Simulation summary

Task: estimate the HSE result for Be₂La₂SiO₇ (P-42₁m, #113).
Answer: cell volume per atom 11.7 Å^3/atom

Q: What does r²SCAN give for ZrPd7As2 (I4/mmm)?
A: The volume-normalised absorption cross-section of a small spherical particle in water over 400–700 nm is 15 μm²/μm³ and the volume-normalised absorption cross-section of a small spherical particle in water over 700–1350 nm is 4.4 μm²/μm³.

Q: What does r2SCAN+rVV10 give for SrSb (P-62m, #189) (300 K)?
A: The κ_lat is 2.8 W/mK, the lattice thermal conductivity κ_l in the absence of isotopic disorder is 2.8 W/mK, the lattice thermal conductivity κ_L for 100 nm grains is 1.9 W/mK, the thermal diffusivity of the lattice is 2.5 mm²/s, the isochoric heat capacity per unit volume is 1.09 MJ/(m³ K) and the heat-capacity-weighted relative anharmonic linewidth (% of phonon frequency) is 1.4.

Task: estimate the r²SCAN result for Ni₂MnY₂ (Immm, #71).
Answer: density of states at the Fermi level 0.78 per eV per atom

Q: What does r2SCAN+rVV10 with HSE06 band edges give for the F(Te) defect in Zn₃CdTe₄ (P-43m, #215)?
A: The transition level (+/-) above E_v is 1.11 eV and the transition level (+/-) below E_c is 0.93 eV.

Q: What does r²SCAN give for Pd₅Hf₃ (P4/mmm, #123)?
A: The mean Bader charge on hafnium atoms is 1.75 e and the mean Bader charge on palladium atoms is -1.05 e.

Task: estimate the r2SCAN+U result for Ni₅Al₆O₂₄As₄ (C2/m, #12).
Answer: K_0 169 GPa

Q: What does r2SCAN+rVV10 give for cubic CuI (110) on top of orthorhombic MgTe₂O₅ (001)?
A: The work of separation is 0.186 J/m2, the minimum distance across the interface d_min is 3.37 Å and the interface dipole (ID) is -0.0488 eV.